According to DFT (r2SCAN), RbTaWO6 (space group Ima2) has an average Bader charge of Rb of 0.92 e, an average Bader charge of Ta of 3.07 e, an average Bader charge of W of 3.16 e and an average Bader charge of O of -1.19 e.

According to r2SCAN+rVV10, orthorhombic ordered Mg$_{0.5}$Cd$_{0.5}$Se (space group Pmn2$_{1}$, #31) has an average Bader charge of Mg of 1.67 e, an average Bader charge of Cd of 0.79 e and an average Bader charge of Se of -1.23 e.

According to r2SCAN+rVV10, C8H14CaCl2N6O4 (space group P-1) has an average Bader charge of Ca of 1.67 e, an average Bader charge of C of 0.90 e, an average Bader charge of O of -1.29 e, an average Bader charge of N of -1.33 e, an average Bader charge of H of 0.42 e and an average Bader charge of Cl of -0.77 e.

According to DFT (r2SCAN), PbTiSiO5 (space group C2/c) has an average Bader charge of Pb of 1.49 e, an average Bader charge of Ti of 2.39 e, an average Bader charge of Si of 3.30 e and an average Bader charge of O of -1.44 e.

According to DFT (r2SCAN), tetragonal Sr$_{2}$Pt$_{3}$AgGe$_{4}$ (space group P$\bar{4}$m2, #115) has an average Bader charge of Sr of 1.42 e, an average Bader charge of Pt of -1.13 e, an average Bader charge of Ag of -0.23 e and an average Bader charge of Ge of 0.19 e.

At the DFT (r2SCAN) level, orthorhombic PdPtCu$_{4}$ (space group Cmcm, #63) shows an average Bader charge of Pd of -0.27 e, an average Bader charge of Pt of -0.62 e and an average Bader charge of Cu of 0.22 e.

At the r2SCAN+rVV10 level, monoclinic C$_{8}$H$_{12}$Br$_{2}$O$_{4}$ (space group P2$_{1}$/c, #14) shows an average Bader charge of C of 0.53 e, an average Bader charge of H of 0.07 e, an average Bader charge of O of -1.19 e and an average Bader charge of Br of -0.12 e.

According to r2SCAN+rVV10, monoclinic Tl$_{3}$La$_{2}$BiSe$_{6}$ (space group C2/m, #12) has an average Bader charge of Tl of 0.56 e, an average Bader charge of La of 1.83 e, an average Bader charge of Bi of 1.16 e and an average Bader charge of Se of -1.08 e.

At the DFT (r2SCAN) level, AgZnAl2 (space group R-3m) shows an average Bader charge of Ag of -0.84 e, an average Bader charge of Zn of -0.66 e and an average Bader charge of Al of 0.75 e.

According to DFT (r2SCAN), tetragonal ZrRu$_{5}$Al$_{4}$ (space group P4/mmm, #123) has an average Bader charge of Zr of 1.52 e, an average Bader charge of Ru of -1.88 e and an average Bader charge of Al of 1.97 e.

At the r2SCAN+rVV10 level, monoclinic Tl$_{3}$In$_{2}$GaI$_{6}$ (space group C2/m, #12) shows an average Bader charge of Tl of 0.58 e, an average Bader charge of In of 0.63 e, an average Bader charge of Ga of 0.57 e and an average Bader charge of I of -0.59 e.

According to DFT (r2SCAN), tetragonal YHfSi (space group P4/nmm, #129) has an average Bader charge of Y of 1.57 e, an average Bader charge of Hf of 0.64 e and an average Bader charge of Si of -2.22 e.

According to r2SCAN+rVV10, Au2InGaTe4 (space group I-4) has an average Bader charge of Au of -0.25 e, an average Bader charge of In of 0.80 e, an average Bader charge of Ga of 0.67 e and an average Bader charge of Te of -0.24 e.

At the DFT (r2SCAN) level, Sr2Pt2O7 (space group Fd-3m) shows an average Bader charge of Sr of 1.62 e, an average Bader charge of Pt of 1.80 e and an average Bader charge of O of -0.98 e.

According to r2SCAN+U+rVV10, monoclinic NiSb$_{2}$F$_{8}$·6H$_{2}$O (space group P2$_{1}$/c, #14) has an average Bader charge of Ni of 1.41 e, an average Bader charge of Sb of 2.24 e, an average Bader charge of O of -1.24 e, an average Bader charge of H of 0.65 e and an average Bader charge of F of -0.77 e.

According to DFT (r2SCAN), tetragonal Zr$_{2}$Pt$_{9}$Bi (space group P4/mmm, #123) has an average Bader charge of Zr of 1.97 e, an average Bader charge of Pt of -0.54 e and an average Bader charge of Bi of 0.93 e.

According to DFT (r2SCAN), tetragonal Y$_{2}$ZrIn (space group P4/mmm, #123) has an average Bader charge of Y of 1.23 e, an average Bader charge of Zr of -1.02 e and an average Bader charge of In of -1.44 e.

According to DFT (r2SCAN), Nd2Sn2O7 (space group Fd-3m) has an average Bader charge of Nd of 2.24 e, an average Bader charge of Sn of 2.57 e and an average Bader charge of O of -1.37 e.

At the DFT (r2SCAN) level, ScCoGe (space group P4/nmm) shows an average Bader charge of Sc of 1.54 e, an average Bader charge of Co of -0.42 e and an average Bader charge of Ge of -1.12 e.

At the DFT (r2SCAN) level, tetragonal Ba$_{2}$IrPd$_{3}$Sn$_{4}$ (space group P$\bar{4}$m2, #115) shows an average Bader charge of Ba of 1.29 e, an average Bader charge of Ir of -1.09 e, an average Bader charge of Pd of -0.81 e and an average Bader charge of Sn of 0.24 e.

At the DFT (r2SCAN) level, cubic HfNbRu$_{2}$ (space group Fm$\bar{3}$m, #225) shows an average Bader charge of Hf of 1.57 e, an average Bader charge of Nb of 1.11 e and an average Bader charge of Ru of -1.34 e.

At the DFT (r2SCAN) level, cubic LaSc$_{7}$ (space group Fm$\bar{3}$m, #225) shows an average Bader charge of La of -1.23 e and an average Bader charge of Sc of 0.18 e.

According to DFT (r2SCAN), monoclinic ordered Hf$_{0.5}$Zr$_{2.5}$C$_{2}$ (space group C2/m, #12) has an average Bader charge of Hf of 1.98 e, an average Bader charge of Zr of 1.36 e and an average Bader charge of C of -2.19 e.

At the DFT (r2SCAN) level, rhombohedral TlAg$_{2}$GaF$_{6}$ (space group R$\bar{3}$, #148) shows an average Bader charge of Tl of 0.90 e, an average Bader charge of Ag of 0.78 e, an average Bader charge of Ga of 2.19 e and an average Bader charge of F of -0.78 e.

According to DFT (r2SCAN), tetragonal DyBi$_{2}$O$_{4}$I (space group P4/mmm, #123) has an average Bader charge of Dy of 2.25 e, an average Bader charge of Bi of 1.83 e, an average Bader charge of O of -1.32 e and an average Bader charge of I of -0.65 e.

According to DFT (r2SCAN), monoclinic ZrNbNi (space group P2$_{1}$/m, #11) has an average Bader charge of Zr of 1.35 e, an average Bader charge of Nb of 0.21 e and an average Bader charge of Ni of -1.57 e.

At the r2SCAN+U level, cubic Hg$_{2}$Mn$_{2}$SF$_{6}$ (space group Fd$\bar{3}$m, #227) shows an average Bader charge of Hg of 0.98 e, an average Bader charge of Mn of 1.65 e, an average Bader charge of S of -0.36 e and an average Bader charge of F of -0.82 e.

According to DFT (r2SCAN), monoclinic Mg$_{2}$Cu$_{2}$In (space group C2/m, #12) has an average Bader charge of Mg of 1.54 e, an average Bader charge of Cu of -1.18 e and an average Bader charge of In of -0.73 e.

At the DFT (r2SCAN) level, HfNiIrPt (space group Pmmm) shows an average Bader charge of Hf of 1.87 e, an average Bader charge of Ni of 0.00 e, an average Bader charge of Ir of -0.90 e and an average Bader charge of Pt of -0.96 e.

According to DFT (r2SCAN), Rb2NaMg2H7 (space group I4/mmm) has an average Bader charge of Rb of 0.76 e, an average Bader charge of Na of 0.89 e, an average Bader charge of Mg of 1.65 e and an average Bader charge of H of -0.82 e.

According to DFT (r2SCAN), rhombohedral Ir$_{3}$S$_{8}$ (space group R$\bar{3}$, #148) has an average Bader charge of Ir of 0.60 e and an average Bader charge of S of -0.23 e.

According to DFT (r2SCAN), tetragonal ScCo$_{2}$RhC (space group P4/mmm, #123) has an average Bader charge of Sc of 1.60 e, an average Bader charge of Co of 0.05 e, an average Bader charge of Rh of -0.58 e and an average Bader charge of C of -1.13 e.